* MoRh6Ir2 (space group C2/m): DFT (r2SCAN) density of states at the Fermi level 0.91 per eV per atom
* RuIrO4 (space group I41md): DFT (r2SCAN) wavelength at the reflectance minimum 500 nm, reflectivity at the dip 15 %
* BaSeF (space group C2/m): r2SCAN+rVV10 energy offset between the first and second valence bands 0.26 eV
* Cs2Sb2O5 (space group P1): DFT (r2SCAN) electron effective mass at 9° from [1−10] 1.1 m_e, electron effective mass at 16° from [101] 1.5 m_e, electron effective mass at 21° from [01−1] 2.8 m_e